r²SCAN+rVV10 run on CsPaS3 (Pm-3m) finished: conduction-band density-of-states effective mass = 7.4 m0, effective DOS N_c (T = 300 K) = 5.1e+20 cm⁻³, energy difference between the first and second conduction bands = 0.00 eV, m_h = 0.65 m0, density-of-states mass m_d* for holes = 3.2 m0, valence-band effective DOS at 300 K = 1.4e+20 cm⁻³
r2SCAN run on ordered TiFe2Ge0.25Si0.75 (R-3m) finished: conduction-band density-of-states effective mass = 9.1 m0, effective DOS N_c (T = 300 K) = 6.9e+20 cm⁻³, energy difference between the first and second conduction bands = 0.00 eV, m_h = 0.61 m0, density-of-states mass m_d* for holes = 1.1 m0, valence-band effective DOS at 300 K = 2.8e+19 cm⁻³
r2SCAN run on Sr3Sc(BO3)3 (R-3) finished: conduction-band density-of-states effective mass = 16 m0, effective DOS N_c (T = 300 K) = 1.6e+21 cm⁻³, energy difference between the first and second conduction bands = 0.00 eV, m_h = 8.1 m0, density-of-states mass m_d* for holes = 15 m0, valence-band effective DOS at 300 K = 1.5e+21 cm⁻³
r²SCAN+U run on Mg7Mn5O12 (P3m1) finished: conduction-band density-of-states effective mass = 0.55 m0, effective DOS N_c (T = 300 K) = 1e+19 cm⁻³, spacing of the two lowest conduction bands in the spin channel of the CBM = 0.36 eV, m_h = 7.2 m0, density-of-states mass m_d* for holes = 7.9 m0, valence-band effective DOS at 300 K = 5.5e+20 cm⁻³
r2SCAN run on Na4SnGe2S6 (C2) finished: conduction-band density-of-states effective mass = 1.3 m0, effective DOS N_c (T = 300 K) = 3.6e+19 cm⁻³, energy difference between the first and second conduction bands = 0.55 eV, m_h = 2.8 m0, density-of-states mass m_d* for holes = 6.7 m0, valence-band effective DOS at 300 K = 4.3e+20 cm⁻³
r2SCAN run on Na2Ca3NpS6 (C2/m) finished: conduction-band density-of-states effective mass = 7.4 m0, effective DOS N_c (T = 300 K) = 5.1e+20 cm⁻³, spacing of the two lowest conduction bands in the spin channel of the CBM = 0.05 eV, m_h = 7.1 m0, density-of-states mass m_d* for holes = 7.0 m0, valence-band effective DOS at 300 K = 4.7e+20 cm⁻³
r²SCAN+rVV10 run on MgS2O6F2 (P-3) finished: conduction-band density-of-states effective mass = 0.60 m0, effective DOS N_c (T = 300 K) = 1.2e+19 cm⁻³, energy difference between the first and second conduction bands = 1.61 eV, m_h = 14 m0, density-of-states mass m_d* for holes = 32 m0, valence-band effective DOS at 300 K = 4.5e+21 cm⁻³
r2SCAN run on ZrIrZnAl (F-43m) finished: conduction-band density-of-states effective mass = 1.8 m0, effective DOS N_c (T = 300 K) = 6.2e+19 cm⁻³, energy difference between the first and second conduction bands = 1.12 eV, m_h = 0.67 m0, density-of-states mass m_d* for holes = 3.3 m0, valence-band effective DOS at 300 K = 1.5e+20 cm⁻³
r²SCAN+U run on LiCaVF6 (P312) finished: conduction-band density-of-states effective mass = 18 m0, effective DOS N_c (T = 300 K) = 2e+21 cm⁻³, spacing of the two lowest conduction bands in the spin channel of the CBM = 2.17 eV, energy of the opposite-spin conduction band minimum above the CBM = 1.23 eV, m_h = 47 m0, density-of-states mass m_d* for holes = 22 m0
r2SCAN run on Ca2ScNbO6 (P21/c) finished: conduction-band density-of-states effective mass = 1.1 m0, effective DOS N_c (T = 300 K) = 2.9e+19 cm⁻³, energy difference between the first and second conduction bands = 0.04 eV, m_h = 5.1 m0, density-of-states mass m_d* for holes = 9.3 m0, valence-band effective DOS at 300 K = 7.2e+20 cm⁻³
r²SCAN+U run on LiMnTiF6 (P321) finished: conduction-band density-of-states effective mass = 20 m0, effective DOS N_c (T = 300 K) = 2.3e+21 cm⁻³, spacing of the two lowest conduction bands in the spin channel of the CBM = 0.00 eV, energy of the opposite-spin conduction band minimum above the CBM = 0.66 eV, density-of-states mass m_d* for holes = 26 m0, valence-band effective DOS at 300 K = 3.2e+21 cm⁻³
r2SCAN run on K2BaPuO4 (P2/m) finished: conduction-band density-of-states effective mass = 2.2 m0, effective DOS N_c (T = 300 K) = 8.2e+19 cm⁻³, spacing of the two lowest conduction bands in the spin channel of the CBM = 0.16 eV, m_h = 20 m0, density-of-states mass m_d* for holes = 12 m0, valence-band effective DOS at 300 K = 1e+21 cm⁻³
r2SCAN run on La2V2N5 (P1) finished: conduction-band density-of-states effective mass = 3.6 m0, effective DOS N_c (T = 300 K) = 1.7e+20 cm⁻³, spacing of the two lowest conduction bands in the spin channel of the CBM = 0.01 eV, m_h = 9.8 m0, density-of-states mass m_d* for holes = 9.1 m0, valence-band effective DOS at 300 K = 6.9e+20 cm⁻³
r²SCAN+rVV10 run on ordered Rb0.5K0.5NpCl4 (P-1) finished: conduction-band density-of-states effective mass = 25 m0, effective DOS N_c (T = 300 K) = 3.1e+21 cm⁻³, spacing of the two lowest conduction bands in the spin channel of the CBM = 0.02 eV, density-of-states mass m_d* for holes = 15 m0, valence-band effective DOS at 300 K = 1.4e+21 cm⁻³, spacing between the uppermost valence band and the next one of like spin = 0.01 eV
r2SCAN run on Bi2CdPtO6 (R3) finished: conduction-band density-of-states effective mass = 1.4 m0, effective DOS N_c (T = 300 K) = 4.1e+19 cm⁻³, energy difference between the first and second conduction bands = 1.50 eV, m_h = 2.3 m0, density-of-states mass m_d* for holes = 6.1 m0, valence-band effective DOS at 300 K = 3.8e+20 cm⁻³
r²SCAN+rVV10 run on C12H8CuN8NiO4 (C2/c) finished: conduction-band density-of-states effective mass = 12 m0, effective DOS N_c (T = 300 K) = 1e+21 cm⁻³, spacing of the two lowest conduction bands in the spin channel of the CBM = 0.00 eV, energy of the opposite-spin conduction band minimum above the CBM = 0.88 eV, m_h = 25 m0, density-of-states mass m_d* for holes = 8.4 m0